r2SCAN predicts that NaNdP2S6 (P-1) has a shortest P–S distance of 2.01 Å, a shortest Na–S distance of 2.85 Å and a shortest Nd–S distance of 2.89 Å.